First-principles data

Mg3Ag13 (P4mm, #99)
functional: r²SCAN
ΔE_hull: 0.0 meV atom⁻¹
cohesion energy: 2.75 eV atom⁻¹
D(E_F): 0.25 per eV per atom
unenhanced Sommerfeld coefficient γ: 9.6 mJ/(mol K²)
calculated density: 8.80 g/cc

MnFe2NiN (P4/mmm)
functional: r²SCAN
ΔE_hull: 134 meV atom⁻¹
cohesion energy: 4.55 eV atom⁻¹
D(E_F): 0.59 per eV per atom
unenhanced Sommerfeld coefficient γ: 7.00 mJ/(mol K²)
calculated density: 7.16 g/cc

Sr6PtAu2 (Pnnm, #58)
functional: r²SCAN
ΔE_hull: 12 meV atom⁻¹
cohesion energy: 3.22 eV atom⁻¹
D(E_F): 0.36 per eV per atom
unenhanced Sommerfeld coefficient γ: 7.74 mJ/(mol K²)
calculated density: 5.05 g/cc
DFT+SOC formation energy: -0.609 eV atom⁻¹

Ag7Zn2Al2 (Imm2, #44)
functional: r²SCAN
ΔE_hull: 49 meV atom⁻¹
cohesion energy: 2.76 eV atom⁻¹
D(E_F): 0.25 per eV per atom
unenhanced Sommerfeld coefficient γ: 6.4 mJ/(mol K²)
calculated density: 8.59 g/cc

HfZrTiNi3PdAs4 (Pm, #6)
functional: r²SCAN
ΔE_hull: 37 meV atom⁻¹
cohesion energy: 5.00 eV atom⁻¹
D(E_F): 0.14 per eV per atom
unenhanced Sommerfeld coefficient γ: 3.6 mJ/(mol K²)
calculated density: 8.54 g/cc
DFT+SOC formation energy: -0.797 eV atom⁻¹

Rb2MnI2Br4 (I4/mmm, #139)
functional: r2SCAN+U+rVV10
ΔE_hull: 119 meV atom⁻¹
D(E_F): 0.32 per eV per atom
unenhanced Sommerfeld coefficient γ: 6.84 mJ/(mol K²)
calculated density: 4.44 g/cc
DFT+SOC formation energy: -1.212 eV atom⁻¹

TmAlSi (Cmcm, #63)
functional: r²SCAN
ΔE_hull: 0.0 meV atom⁻¹
D(E_F): 0.27 per eV per atom
unenhanced Sommerfeld coefficient γ: 1.89 mJ/(mol K²)
calculated density: 6.60 g/cc

TaCo (R-3m)
functional: r²SCAN
ΔE_hull: 68 meV atom⁻¹
cohesion energy: 6.48 eV atom⁻¹
D(E_F): 0.85 per eV per atom
unenhanced Sommerfeld coefficient γ: 4.00 mJ/(mol K²)
calculated density: 14.28 g/cc
DFT+SOC formation energy: -0.145 eV atom⁻¹

MnNiAl2 (P4/mmm, #123)
functional: r²SCAN
ΔE_hull: 9 meV atom⁻¹
cohesion energy: 4.26 eV atom⁻¹
D(E_F): 0.46 per eV per atom
unenhanced Sommerfeld coefficient γ: 4.32 mJ/(mol K²)
calculated density: 5.48 g/cc

Mn4AuZnN2 (Amm2, #38)
functional: r²SCAN
ΔE_hull: 64 meV atom⁻¹
cohesion energy: 3.84 eV atom⁻¹
D(E_F): 0.24 per eV per atom
unenhanced Sommerfeld coefficient γ: 4.56 mJ/(mol K²)
calculated density: 8.57 g/cc
DFT+SOC formation energy: -0.424 eV atom⁻¹

Ca2Ru2B2C (C2/m, #12)
functional: r²SCAN
ΔE_hull: 36 meV atom⁻¹
cohesion energy: 5.58 eV atom⁻¹
D(E_F): 0.56 per eV per atom
unenhanced Sommerfeld coefficient γ: 9.31 mJ/(mol K²)
calculated density: 4.77 g/cc

YPtAl2 (Cmcm, #63)
functional: r²SCAN
ΔE_hull: 0.0 meV atom⁻¹
cohesion energy: 5.33 eV atom⁻¹
D(E_F): 0.33 per eV per atom
unenhanced Sommerfeld coefficient γ: 3.08 mJ/(mol K²)
calculated density: 7.38 g/cc
DFT+SOC formation energy: -1.075 eV atom⁻¹

Sr2Ag4BiSb3 (P-4m2)
functional: r2SCAN+rVV10
ΔE_hull: 47 meV atom⁻¹
cohesion energy: 3.23 eV atom⁻¹
D(E_F): 0.25 per eV per atom
unenhanced Sommerfeld coefficient γ: 5.8 mJ/(mol K²)
calculated density: 7.47 g/cc
DFT+SOC formation energy: -0.471 eV atom⁻¹

La4As3S (Cmmm)
functional: r2SCAN+rVV10
ΔE_hull: 3 meV atom⁻¹
cohesion energy: 5.67 eV atom⁻¹
D(E_F): 0.25 per eV per atom
unenhanced Sommerfeld coefficient γ: 4.80 mJ/(mol K²)
calculated density: 5.94 g/cc

Y2HfZrN4 (P2/m)
functional: r²SCAN
ΔE_hull: 0.0 meV atom⁻¹
cohesion energy: 6.91 eV atom⁻¹
D(E_F): 0.22 per eV per atom
unenhanced Sommerfeld coefficient γ: 4.16 mJ/(mol K²)
calculated density: 8.03 g/cc
DFT+SOC formation energy: -1.975 eV atom⁻¹

WNiP8 (P-31c, #163)
functional: r²SCAN
ΔE_hull: 15 meV atom⁻¹
cohesion energy: 4.24 eV atom⁻¹
D(E_F): 0.17 per eV per atom
unenhanced Sommerfeld coefficient γ: 3.9 mJ/(mol K²)
calculated density: 5.53 g/cc
DFT+SOC formation energy: -0.259 eV atom⁻¹

YPd2Cu3 (P6/mmm)
functional: r²SCAN
ΔE_hull: 18 meV atom⁻¹
cohesion energy: 4.46 eV atom⁻¹
D(E_F): 0.31 per eV per atom
unenhanced Sommerfeld coefficient γ: 4.32 mJ/(mol K²)
calculated density: 8.65 g/cc

Sc2Ir2Zn (Immm, #71)
functional: r²SCAN
ΔE_hull: 82 meV atom⁻¹
cohesion energy: 5.61 eV atom⁻¹
D(E_F): 0.51 per eV per atom
unenhanced Sommerfeld coefficient γ: 6.05 mJ/(mol K²)
calculated density: 10.24 g/cc
DFT+SOC formation energy: -0.847 eV atom⁻¹

BaYRh4 (F-43m, #216)
functional: r²SCAN
ΔE_hull: 79 meV atom⁻¹
cohesion energy: 5.05 eV atom⁻¹
D(E_F): 0.71 per eV per atom
unenhanced Sommerfeld coefficient γ: 10.02 mJ/(mol K²)
calculated density: 9.41 g/cc

W3MoAl (C2/m, #12)
functional: r²SCAN
ΔE_hull: 93 meV atom⁻¹
cohesion energy: 6.66 eV atom⁻¹
D(E_F): 0.48 per eV per atom
unenhanced Sommerfeld coefficient γ: 5.65 mJ/(mol K²)
calculated density: 14.36 g/cc
DFT+SOC formation energy: -0.024 eV atom⁻¹

Ag15ZnIn4 (P4/mmm, #123)
functional: r²SCAN
ΔE_hull: 15 meV atom⁻¹
cohesion energy: 2.74 eV atom⁻¹
D(E_F): 0.28 per eV per atom
unenhanced Sommerfeld coefficient γ: 13.0 mJ/(mol K²)
calculated density: 9.89 g/cc

Cu2Al (P-3m1)
functional: r²SCAN
ΔE_hull: 18 meV atom⁻¹
cohesion energy: 4.01 eV atom⁻¹
D(E_F): 0.23 per eV per atom
unenhanced Sommerfeld coefficient γ: 1.59 mJ/(mol K²)
calculated density: 6.92 g/cc

Ca2Zn5Si (Cmcm)
functional: r²SCAN
ΔE_hull: 43 meV atom⁻¹
cohesion energy: 2.35 eV atom⁻¹
D(E_F): 0.52 per eV per atom
unenhanced Sommerfeld coefficient γ: 9.92 mJ/(mol K²)
calculated density: 4.76 g/cc

Sc7As2Te2 (Imm2, #44)
functional: r²SCAN
ΔE_hull: 59 meV atom⁻¹
cohesion energy: 4.56 eV atom⁻¹
D(E_F): 0.49 per eV per atom
unenhanced Sommerfeld coefficient γ: 12.9 mJ/(mol K²)
calculated density: 4.92 g/cc
DFT+SOC formation energy: -1.062 eV atom⁻¹